DFT results

compound & space group & theory & result \\
\hline
Th$_{2}$Cd & I4/mcm & r²SCAN & conventional cell volume (12 atoms) 357.5 Å³ \\
V3MnFe2 & Cmmm & r²SCAN & volume of the conventional unit cell 314.9 Å³; number of atoms in the cell 24 \\
MgY$_{4}$ScIr$_{2}$ & R$\bar{3}$m & PET-OMat-S (machine-learned potential) & unit cell volume (hexagonal axes) 544.6 Å³; number of formula units Z 3 \\
PrMgZn$_{4}$ & F$\bar{4}$3m & r²SCAN & cell volume (Z = 4) 445.0 Å³; volume per atom 18.54 Å³ \\
TiTa2W4 & C2/m & PET-OMAD-S (machine-learned potential) & conventional cell volume 227.3 Å³; number of atoms in the cell 14; volume per atom 16.24 Å³ \\
Rh$_{2}$VSn & I4/mmm & rVV10 & unit cell volume 125.8 Å³; number of atoms in the cell 8; volume per atom 15.73 Å³ \\
VNi$_{2}$Si$_{2}$ & I4/mmm & PBEsol & conventional cell volume (Z = 2) 121.3 Å³ \\
CsCl-type RuSi & - & PBEsol & cell volume 24.62 Å³; number of formula units Z 1; volume per atom 12.31 Å³ \\
LaSeF & Cmcm & HSE06 & cell volume V (Z = 4) 320.8 Å³ \\
Ga$_{3}$PAs$_{2}$ & Pmn2$_{1}$ & GFN1-xTB (tight binding) & volume of the conventional unit cell (Z = 2) 282.1 Å³ \\
KScSe$_{2}$ & R$\bar{3}$m & PET-OMAD-S (machine-learned potential) & volume of the conventional unit cell (hexagonal axes, 12 atoms) 303.3 Å³ \\
Cs$_{2}$SrMgBi$_{2}$ & P$\bar{4}$m2 & PBEsol & conventional cell volume (Z = 1) 255.3 Å³ \\